Simulation summary

Li2SrSnS4 (space group I-42m), gap: HSE06, wavelength: 589, thickness: 500 | PBE with spin-orbit coupling, by independent particles and with the shift to HSE06's gap | independent-particle electronic dielectric constant ε∞ with SOC: 5.05